DFT results

r2SCAN + spin-orbit coupling run on CoSbS (space group Pbca) (remark: The undoped crystal's own electrons and holes change the coefficient by 10 μV/K or more up to 10¹⁹ per cm³ at 600 K and up to 10²⁰ at 900 K, and the second set's often at heavier doping and lower temperature too. Those values, of which some even have their sign reversed, hang on the gap, and on giving electrons and holes the same relaxation time. r2SCAN usually makes a gap too narrow. HSE06 gives these bands a gap of 1.32 eV) finished: intrinsic thermopower at 300 K with a scattering rate proportional to the density of states = -282 uV/K, intrinsic thermopower at 600 K with a scattering rate proportional to the density of states = -218 uV/K, intrinsic thermopower at 900 K with a scattering rate proportional to the density of states = -141 uV/K
HSE06 run on AgErSi (space group P-62m, hexagonal) finished: intrinsic thermopower at 300 K with a scattering rate proportional to the density of states = -26 uV/K, intrinsic thermopower at 600 K with a scattering rate proportional to the density of states = -33 uV/K, intrinsic thermopower at 900 K with a scattering rate proportional to the density of states = -30 uV/K
r2SCAN + spin-orbit coupling run on Ba3Ge2N2 (space group P2_1/m, monoclinic) (remark: The undoped crystal's own electrons and holes change the coefficient by 10 μV/K or more up to 10²¹ per cm³ at 300 K, up to 10²¹ at 600 K and up to 10²¹ at 900 K, and the second set's often at heavier doping and lower temperature too. Those values, of which some even have their sign reversed, hang on the overlap, and on giving electrons and holes the same relaxation time. r2SCAN can close a real gap. HSE06 gives these bands no gap) finished: intrinsic thermopower at 300 K with a scattering rate proportional to the density of states = -13 uV/K, intrinsic thermopower at 600 K with a scattering rate proportional to the density of states = -26 uV/K, intrinsic thermopower at 900 K with a scattering rate proportional to the density of states = -37 uV/K
r2SCAN + spin-orbit coupling run on Ca3SiO (space group Pm-3m, cubic) (remark: The undoped crystal's own electrons and holes change the coefficient by 10 μV/K or more up to 10¹⁸ per cm³ at 300 K, up to 10¹⁹ at 600 K and up to 10¹⁹ at 900 K, and the second set's often at heavier doping and lower temperature too. Those values hang on the gap, and on giving electrons and holes the same relaxation time. r2SCAN usually makes a gap too narrow. HSE06 gives these bands a gap of 0.46 eV) finished: intrinsic thermopower at 300 K with a scattering rate proportional to the density of states = -82 uV/K, intrinsic thermopower at 600 K with a scattering rate proportional to the density of states = -12 uV/K, intrinsic thermopower at 900 K with a scattering rate proportional to the density of states = 13 uV/K
HSE06 run on PbAgSm (space group P6_3mc, hexagonal) finished: intrinsic thermopower at 300 K with a scattering rate proportional to the density of states = 15 uV/K, intrinsic thermopower at 600 K with a scattering rate proportional to the density of states = 40 uV/K, intrinsic thermopower at 900 K with a scattering rate proportional to the density of states = 47 uV/K
HSE06 + spin-orbit coupling run on Ga4Cr (space group Im-3m, cubic) finished: intrinsic thermopower at 300 K with a scattering rate proportional to the density of states = -20 uV/K, intrinsic thermopower at 600 K with a scattering rate proportional to the density of states = -44 uV/K, intrinsic thermopower at 900 K with a scattering rate proportional to the density of states = -55 uV/K
r2SCAN + spin-orbit coupling run on In4CdSb4Se (space group R3m, rhombohedral) (remark: The undoped crystal's own electrons and holes change the coefficient by 10 μV/K or more up to 10¹⁸ per cm³ at 300 K, up to 10¹⁹ at 600 K and up to 10²⁰ at 900 K, and the second set's often at heavier doping and lower temperature too. Those values, of which some even have their sign reversed, hang on the gap, and on giving electrons and holes the same relaxation time. r2SCAN can close a real gap. HSE06 gives these bands a gap of 0.09 eV) finished: intrinsic thermopower at 300 K with a scattering rate proportional to the density of states = -85 uV/K, intrinsic thermopower at 600 K with a scattering rate proportional to the density of states = -64 uV/K, intrinsic thermopower at 900 K with a scattering rate proportional to the density of states = -53 uV/K
r2SCAN + spin-orbit coupling run on MgCaSrAsP (space group Cmc2_1, orthorhombic) finished: intrinsic thermopower at 900 K with a scattering rate proportional to the density of states = -645 uV/K
r2SCAN + spin-orbit coupling run on InAuLi2 (space group F-43m, cubic) (remark: The undoped crystal's own electrons and holes change the coefficient by 10 μV/K or more up to 10²⁰ per cm³ at 300 K, up to 10²¹ at 600 K and up to 10²¹ at 900 K, and the second set's often at heavier doping and lower temperature too. Those values, of which some even have their sign reversed, hang on the overlap, and on giving electrons and holes the same relaxation time. r2SCAN can close a real gap. HSE06 gives these bands no gap) finished: intrinsic thermopower at 300 K with a scattering rate proportional to the density of states = -2 uV/K, intrinsic thermopower at 600 K with a scattering rate proportional to the density of states = -4 uV/K, intrinsic thermopower at 900 K with a scattering rate proportional to the density of states = -6 uV/K
r2SCAN + spin-orbit coupling run on Pb3SnTe4 (space group Pm-3m) (remark: The undoped crystal's own electrons and holes change the coefficient by 10 μV/K or more up to 10¹⁹ per cm³ at 300 K, up to 10²⁰ at 600 K and up to 10²⁰ at 900 K, and the second set's often at heavier doping and lower temperature too. Those values, of which some even have their sign reversed, hang on the overlap, and on giving electrons and holes the same relaxation time. r2SCAN can close a real gap. HSE06 gives these bands no gap) finished: intrinsic thermopower at 300 K with a scattering rate proportional to the density of states = -35 uV/K, intrinsic thermopower at 600 K with a scattering rate proportional to the density of states = -22 uV/K, intrinsic thermopower at 900 K with a scattering rate proportional to the density of states = -24 uV/K
r2SCAN + spin-orbit coupling run on SnZn2GeP4 (space group I-4, tetragonal) finished: intrinsic thermopower at 900 K with a scattering rate proportional to the density of states = -312 uV/K
HSE06 + spin-orbit coupling run on FeSi4P4 (space group P1) finished: intrinsic thermopower at 900 K with a scattering rate proportional to the density of states = -530 uV/K
HSE06 + spin-orbit coupling run on CuAu-ordered InCuTe2 (space group P-4m2, tetragonal) finished: intrinsic thermopower at 300 K with a scattering rate proportional to the density of states = -958 uV/K, intrinsic thermopower at 600 K with a scattering rate proportional to the density of states = -493 uV/K, intrinsic thermopower at 900 K with a scattering rate proportional to the density of states = -343 uV/K
r2SCAN + spin-orbit coupling run on ordered GaAs0.25P0.75 (space group P-43m, cubic) finished: intrinsic thermopower at 900 K with a scattering rate proportional to the density of states = -408 uV/K
r2SCAN + spin-orbit coupling run on Sn4TeSe2S (space group P2/m) (remark: The undoped crystal's own electrons and holes change the coefficient by 10 μV/K or more up to 10¹⁹ per cm³ at 300 K, up to 10²⁰ at 600 K and up to 10²⁰ at 900 K, and the second set's often at heavier doping and lower temperature too. Those values, of which some even have their sign reversed, hang on the overlap, and on giving electrons and holes the same relaxation time. r2SCAN can close a real gap. HSE06 gives these bands no gap) finished: intrinsic thermopower at 300 K with a scattering rate proportional to the density of states = 29 uV/K, intrinsic thermopower at 600 K with a scattering rate proportional to the density of states = 14 uV/K, intrinsic thermopower at 900 K with a scattering rate proportional to the density of states = 6 uV/K
HSE06 + spin-orbit coupling run on BeAg2GeSe4 (space group I-4, tetragonal) finished: intrinsic thermopower at 900 K with a scattering rate proportional to the density of states = -897 uV/K